Calculated properties

MnTa₃ [No. 123]; r2SCAN meta-GGA; R at λ = 450 nm: 54 %; R at λ = 550 nm: 55 %; R at λ = 633 nm: 57 %; R at λ = 650 nm: 58 %
Zr₂PdSe₆ [No. 12]; r2SCAN+rVV10; R at λ = 450 nm: 32 %; R at λ = 550 nm: 37 %; R at λ = 633 nm: 34 %; R at λ = 650 nm: 33 %
ZnZrSc₄ [No. 123]; r2SCAN meta-GGA; R at λ = 450 nm: 46 %; R at λ = 550 nm: 47 %; R at λ = 633 nm: 53 %; R at λ = 650 nm: 54 %
CoMnTa₄ [No. 97]; r2SCAN meta-GGA; R at λ = 450 nm: 53 %; R at λ = 550 nm: 57 %; R at λ = 633 nm: 61 %; R at λ = 650 nm: 61 %
BaSrGe2 [Pmc21]; r2SCAN meta-GGA; R at λ = 450 nm: 45 %; R at λ = 550 nm: 41 %; R at λ = 633 nm: 42 %; R at λ = 650 nm: 41 %
Y₆Sb₂TeSe₃ [No. 12]; r2SCAN+rVV10; R at λ = 450 nm: 27 %; R at λ = 550 nm: 25 %; R at λ = 633 nm: 23 %; R at λ = 650 nm: 24 %
Rh₆Ti₂B [No. 225]; r2SCAN meta-GGA; R at λ = 450 nm: 71 %; R at λ = 550 nm: 63 %; R at λ = 633 nm: 60 %; R at λ = 650 nm: 59 %
Ta₃ScMg₂N₆ [No. 12]; r2SCAN meta-GGA; R at λ = 450 nm: 24 %; R at λ = 550 nm: 48 %; R at λ = 633 nm: 56 %; R at λ = 650 nm: 57 %
Ru₃UB₂ [No. 191]; r2SCAN meta-GGA; R at λ = 450 nm: 56 %; R at λ = 550 nm: 56 %; R at λ = 633 nm: 57 %; R at λ = 650 nm: 58 %
La2MgAg3Sn4 [P-4m2]; r2SCAN meta-GGA; R at λ = 450 nm: 52 %; R at λ = 550 nm: 51 %; R at λ = 633 nm: 54 %; R at λ = 650 nm: 54 %
SrBaAs₄ [No. 6]; r2SCAN+rVV10; R at λ = 450 nm: 35 %; R at λ = 550 nm: 34 %; R at λ = 633 nm: 35 %; R at λ = 650 nm: 36 %
InPtCoTi [No. 216]; r2SCAN meta-GGA; R at λ = 450 nm: 50 %; R at λ = 550 nm: 51 %; R at λ = 633 nm: 53 %; R at λ = 650 nm: 52 %
MnAgZn4 [P4/mmm]; r2SCAN meta-GGA; R at λ = 450 nm: 67 %; R at λ = 550 nm: 60 %; R at λ = 633 nm: 64 %; R at λ = 650 nm: 64 %
Al₃Pt₂Sr [No. 12]; r2SCAN meta-GGA; R at λ = 450 nm: 44 %; R at λ = 550 nm: 66 %; R at λ = 633 nm: 70 %; R at λ = 650 nm: 71 %
Er2Ni2In [P4/mbm]; r2SCAN meta-GGA; R at λ = 450 nm: 53 %; R at λ = 550 nm: 57 %; R at λ = 633 nm: 57 %; R at λ = 650 nm: 57 %
Zn₂PtCa₂ [No. 15]; r2SCAN meta-GGA; R at λ = 450 nm: 47 %; R at λ = 550 nm: 62 %; R at λ = 633 nm: 67 %; R at λ = 650 nm: 67 %